Calculated properties

| Compound | Symmetry | Method | Result |
|---|---|---|---|
| Sc2GaAlTe6 | P21/m | r2SCAN | volume of the conventional unit cell 655.2 Å³; number of formula units Z 2 |
| Ga3RuLi2 | R-3m | PET-OMat-S (machine-learned potential) | volume of the conventional unit cell (hexagonal axes, 18 atoms) 299.7 Å³ |
| HgBeS2 | Pmc2_1 | PET-MAD-S 1.6 (machine-learned potential) | volume of the conventional unit cell (Z = 2) 155.1 Å³; volume per atom 19.39 Å³ |
| ordered In0.5Al0.5As0.5Sb0.5 | P3m1 | PET-MAD-S 1.6 (machine-learned potential) | volume of the conventional unit cell (4 atoms) 115.7 Å³ |